## AlTe (space group P63/mmc, no. 194)
r2SCAN+rVV10 results
magnetic moment: 0.00 Bohr magnetons per atom

## AlPtIrMn (space group I-4m2, no. 119)
r²SCAN results
magnetic moment: 0.00 Bohr magnetons per atom

## AlMg2SbN4 (space group Pmn21, no. 31)
r²SCAN results
magnetic moment: 0.00 Bohr magnetons per atom

## VSc3N4 (space group Cmmm, no. 65)
AM05 results
magnetic moment: 0.10 Bohr magnetons per atom

## VMg2F6 (space group P42/mnm, no. 136)
r2SCAN+U results
magnetic moment: 0.33 Bohr magnetons per atom

## marcasite LiO2 (space group Pnnm)
HSE06 results
magnetic moment: 0.00 Bohr magnetons per atom

## Al2Re2ThB (space group P4/mmm, no. 123)
r²SCAN results
magnetic moment: 0.00 Bohr magnetons per atom

## CrAuS2 (space group R-3m, no. 166)
r²SCAN results
magnetic moment: 0.00 Bohr magnetons per atom